Computed values

Crystal  Space group  Case  Functional  Plasma energy of the free electrons [eV]
Pt3Ga2Al3Si  Imm2  wavelength: 532, thickness: 10  PBEsol, from the optical spectrum  6.79
CaPd₂Sn₂  P-4m2  wavelength: 633, thickness: 10  PBEsol, from the optical spectrum  4.72
Cu15Si4-type Li₁₅Ge₄  -  -  r²SCAN, from the optical spectrum  1.69
YZnSi  P6₃/mmc  -  r²SCAN, from the optical spectrum  4.36
BaAu₂As₂  I4/mmm  -  r²SCAN, from the optical spectrum  3.16
Li₂ZnIn₂  P4/m  -  r²SCAN, from the optical spectrum  7.26
Li₂Sb  Pmmn  -  r²SCAN, from the optical spectrum  5.29
Ba2Sr2Tl  I4/mmm  wavelength: 555, thickness: 10  PBEsol, from the optical spectrum  2.21
Ba₃Al₂Ge₂  Immm  -  r²SCAN, from the optical spectrum  2.03
Th₄SbTe₃  Im-3m  -  r²SCAN, from the optical spectrum  4.19
CaIn₂Sn₂  Cmmm  -  r²SCAN, from the optical spectrum  5.26
Zr₂B  R-3m  -  r²SCAN, from the optical spectrum  3.67
LiZrS₂  R-3m  -  r²SCAN+rVV10, from the optical spectrum  4.32
LiMg₂In₂  I4/mmm  -  r²SCAN, from the optical spectrum  7.62
WBeB  I4₁md  wavelength: 633, thickness: 10  PBEsol, from the optical spectrum  6.32
SnNb₂CCl₂  P-3m1  wavelength: 633, thickness: 10  PBEsol, from the optical spectrum  5.74